Calculated properties

BaZnAs2O7 in P21/c by the study of doping limits (r²SCAN, against HSE06's band edges) -> EC − EF at the n-type doping limit 0.93 eV, EF − EV at the p-type doping limit 1.64 eV
GaAlN2 in P3m1, #156 by the study of doping limits (r²SCAN+rVV10, against HSE06's band edges) -> EC − EF at the n-type doping limit -0.48 eV, EF − EV at the p-type doping limit 0.20 eV
AgCd2GaO4 in I-42m by the study of doping limits (r²SCAN, against HSE06's band edges) -> EC − EF at the n-type doping limit -0.97 eV, EF − EV at the p-type doping limit 1.51 eV
NaHo9Si6O26 in P3, #143 by the study of doping limits (r²SCAN, against HSE06's band edges) -> EC − EF at the n-type doping limit 2.21 eV, EF − EV at the p-type doping limit 2.03 eV
chalcopyrite CuBSe2 by the study of doping limits (r²SCAN+rVV10, against HSE06's band edges) -> EC − EF at the n-type doping limit 1.83 eV, EF − EV at the p-type doping limit -1.05 eV, lower of the n-type and p-type doping limits -1.05 eV
Zr3N4 in Pnma by the study of doping limits (r²SCAN, against HSE06's band edges) -> EC − EF at the n-type doping limit -0.25 eV, EF − EV at the p-type doping limit 0.76 eV
Sr3Sb4 in Fdd2, #43 by the study of doping limits (r²SCAN+rVV10, against HSE06's band edges) -> EC − EF at the n-type doping limit -0.71 eV, EF − EV at the p-type doping limit -0.27 eV, larger of the doping-limit offsets EC − E_lim(n) and E_lim(p) − EV -0.27 eV
Mg2CdTeSe2 in Cmc2_1, #36 by the study of doping limits (r²SCAN, against HSE06's band edges) -> EC − EF at the n-type doping limit -0.173 eV, EF − EV at the p-type doping limit 0.08 eV